| Formula | Functional | Bulk modulus [GPa] | measured |
|---|---|---|---|
| PdF2-type magnesium fluoride | r2SCAN | 116 | bulk modulus 123 GPa (PdF2 type) |